Computed values

r2SCAN+U+rVV10 gives CrAg2NaBr6 (No. 146) a silver 4d occupation number per atom of 9.9, an occupied Ag 4d band centre relative to the VBM of -2.10 eV, a chromium 3d occupation number per atom of 4.5, an occupied Cr 3d band centre relative to the VBM of -2.88 eV, a bromine 4p occupation number per atom of 5.5 and an occupied Br 4p band centre relative to the VBM of -2.50 eV.

r2SCAN+rVV10 predicts that Ba2Au4GeSb3 (P-4m2) has a germanium 4p occupation number per atom of 3.0, a germanium 4p band centre (filled states only, Fermi level at zero) of -2.98 eV, an antimony 5s occupation number per atom of 1.8, an antimony 5s band centre (filled states only, Fermi level at zero) of -9.69 eV, an antimony 5p occupation number per atom of 3.9 and an antimony 5p band centre (filled states only, Fermi level at zero) of -3.37 eV.

r2SCAN+rVV10 predicts that CuCeTlSe3 (No. 63) has a copper 3d occupation number per atom of 9.7, an occupied Cu 3d band centre relative to the VBM of -1.97 eV, a selenium 4p occupation number per atom of 4.5 and an occupied Se 4p band centre relative to the VBM of -2.33 eV.

r2SCAN meta-GGA predicts that CsSr2PaO5 (Immm) has a cesium 5p occupation number per atom of 5.9, an occupied Cs 5p band centre relative to the VBM of -7.46 eV, a protactinium 6d occupation number per atom of 1.7, an occupied Pa 6d band centre relative to the VBM of -2.56 eV, a protactinium 5f occupation number per atom of 1.6 and an occupied Pa 5f band centre relative to the VBM of -1.33 eV.

r2SCAN meta-GGA predicts that ZnCuZr4 (No. 123) has a zirconium 4d occupation number per atom of 3.2, a zirconium 4d band centre (filled states only, Fermi level at zero) of -1.66 eV, a copper 3d occupation number per atom of 9.7, a copper 3d band centre (filled states only, Fermi level at zero) of -3.50 eV, a zinc 3d occupation number per atom of 9.9 and a zinc 3d band centre (filled states only, Fermi level at zero) of -7.42 eV.

r2SCAN+rVV10 predicts that SnSc2Rb2S6 (No. 12) has a rubidium 4p occupation number per atom of 6.0, an occupied Rb 4p band centre relative to the VBM of -10.33 eV, a scandium 3d occupation number per atom of 1.5, a tin 5s occupation number per atom of 1.1, an occupied Sn 5s band centre relative to the VBM of -7.58 eV and a tin 5p occupation number per atom of 2.0.

r2SCAN+rVV10 predicts that InSbSe4 (No. 10) has an indium 5s occupation number per atom of 1.0, an indium 5s band centre (filled states only, Fermi level at zero) of -5.85 eV, an indium 5p occupation number per atom of 1.7, an antimony 5s occupation number per atom of 1.5, an antimony 5s band centre (filled states only, Fermi level at zero) of -9.84 eV and an antimony 5p occupation number per atom of 2.6.

r2SCAN meta-GGA gives CuVTi2 (No. 123) a titanium 3d occupation number per atom of 3.0, a titanium 3d band centre (filled states only, Fermi level at zero) of -1.59 eV, a vanadium 3d occupation number per atom of 3.9, a vanadium 3d band centre (filled states only, Fermi level at zero) of -1.70 eV, a copper 3d occupation number per atom of 9.6 and a copper 3d band centre (filled states only, Fermi level at zero) of -3.53 eV.

r2SCAN+U gives BaLa2CoO5 (Immm) a barium 5p occupation number per atom of 5.9, an occupied Ba 5p band centre relative to the VBM of -12.32 eV, a lanthanum 5d occupation number per atom of 1.2, an occupied La 5d band centre relative to the VBM of -2.87 eV, a lanthanum 4f occupation number per atom of 0.2 and an occupied La 4f band centre relative to the VBM of -1.98 eV.

r2SCAN+rVV10 gives Ba3Bi4O (P21/c) an oxygen 2p occupation number per atom of 5.2 and an occupied O 2p band centre relative to the VBM of -2.89 eV.

r2SCAN meta-GGA predicts that Zn4TlLi3F12 (No. 204) has a thallium 6s occupation number per atom of 1.9, an occupied Tl 6s band centre relative to the VBM of -1.85 eV, a thallium 6p occupation number per atom of 0.5, an occupied Tl 6p band centre relative to the VBM of -4.04 eV, a zinc 3d occupation number per atom of 10 and an occupied Zn 3d band centre relative to the VBM of -4.04 eV.

r2SCAN+rVV10 predicts that C6H9Cl3O (No. 14) has a carbon 2p occupation number per atom of 2.8, an occupied C 2p band centre relative to the VBM of -4.72 eV, a hydrogen 1s occupation number per atom of 0.7, an occupied H 1s band centre relative to the VBM of -4.98 eV, an oxygen 2p occupation number per atom of 4.6 and an occupied O 2p band centre relative to the VBM of -3.30 eV.